DFT results

revPBE gives YbP in Fm-3m a conventional cell volume (8 atoms) of 182.0 Å³.
EAM (force field) predicts that AlCu₃Ag₄ in I4/mmm has a cell volume of 245.9 Å³ and a number of atoms in the cell of 16.